{"compound": "Sc5SeS5(010)", "space_group": "C2/m, monoclinic", "system": "Sc5SeS5-terminated, with Sc5SeS5 beneath", "method": "DFT-r2SCAN", "out-of-plane displacement of outer selenium atoms (positive away from the slab centre) [Å]": 0.28}
{"compound": "Cs4KTl3Br8", "space_group": "R-3m, rhombohedral", "method": "r2SCAN+rVV10", "effective mass of conduction electrons within the a–b plane [m_0]": 0.47, "m_e*[001] [m_0]": 0.82}
{"compound": "KTl2AgCl4", "space_group": "Imma, orthorhombic", "method": "r2SCAN+rVV10", "theoretical VBM–CBM gap [eV]": 2.72}
{"compound": "Fr2RbLaF6", "space_group": "Fm-3m, cubic", "method": "DFT-r2SCAN", "formation energy relative to the convex hull [meV atom⁻¹]": 32, "mass per unit volume [g/cc]": 5.24, "E_form (SOC) [eV atom⁻¹]": -3.476}
{"compound": "Ni3Pt2Cu3", "space_group": "Pmmm, orthorhombic", "method": "DFT-r2SCAN", "magnetization M [μB/atom]": 0.33}
{"compound": "CdS", "space_group": "P63mc, hexagonal", "method": "r2SCAN+rVV10", "phonon free energy at 50 K [meV atom⁻¹]": 31, "phonon free energy at 100 K [meV atom⁻¹]": 25, "phonon free energy at 200 K [meV atom⁻¹]": 3, "phonon free energy at 298 K [meV atom⁻¹]": -30, "phonon free energy at 600 K [meV atom⁻¹]": -174, "phonon free energy at 1000 K [meV atom⁻¹]": -424}
{"compound": "rutile IrO2(110)/tetragonal MgF2(110) junction", "method": "r2SCAN+rVV10", "shortest interfacial contact distance [Å]": 2.01, "interfacial dipole [eV]": 0.0358}
{"compound": "Rb2CP2", "space_group": "C2/m, monoclinic", "method": "PET-OMat-S (machine-learned potential)", "mean atomic volume [Å³ per atom]": 33.8}
{"compound": "F-43m AlAs(100) on P4/nmm NdOCl(001)", "method": "r2SCAN+rVV10 with HSE06 band edges", "remark": "4f levels left out", "VBM of AlAs relative to NdOCl [eV]": 3.20, "CBM of AlAs relative to NdOCl [eV]": -0.76}
{"compound": "Cu2HfSe3", "space_group": "C2/m, monoclinic", "system": "Hf_{Cu} defect, most favourable growth environment for this defect, position 4i, (x, y, z) = (0.04, 0, 0.16)", "method": "r2SCAN with HSE06 band edges", "remark": "further charges may be stable", "midgap formation energy [eV]": 3.25}
{"compound": "NaTaF6", "space_group": "Fm-3m, cubic", "method": "PBEsol+D3(BJ)-ATM", "remark": "without LO-TO splitting", "maximum zone-center phonon frequency (no LO-TO splitting) [cm-1]": 697}
{"compound": "CsAgSiO3", "space_group": "C2/m, monoclinic", "method": "DFT-r2SCAN", "electron DOS effective mass [m_0]": 0.78, "CB effective density of states at 300 K [per cm³]": 1.7e+19, "energy offset of the second conduction band from the first [eV]": 1.39, "effective hole mass [m_0]": 1.4, "valence-band density-of-states effective mass [m_0]": 5.5, "effective density of states in the valence band at 300 K [per cm³]": 3.3e+20}
{"compound": "shandite Ni3Sn2S2", "method": "DFT-r2SCAN", "one-dimensional r.m.s. amplitude of vibration of nickel atoms at 0 K [Å]": 0.048, "one-dimensional r.m.s. amplitude of vibration of tin atoms at 0 K [Å]": 0.041, "one-dimensional r.m.s. amplitude of vibration of sulfur atoms at 0 K [Å]": 0.048}
{"compound": "famatinite (Cu3SbS4)", "system": "In_{Sb} defect, site fraction 1/4", "method": "DFT-r2SCAN", "unit cell dimension a [Å]": 5.361, "c [Å]": 10.75, "average bond length at the dopant site (4 nearest neighbors) [Å]": 2.463, "relative change in volume per atom [%]": -0.293}
{"compound": "InAl3P4", "space_group": "I4/mmm, tetragonal", "method": "DFT (LDA)", "electronic density of states near the Fermi level (within about 0.2 eV) [states/eV per atom]": 0.436}
{"compound": "Ba2Sb", "space_group": "I4/mmm, tetragonal", "method": "r2SCAN+rVV10", "mean force-constant self-term for Ba [N/m]": 37, "mean force-constant self-term for Sb [N/m]": 49}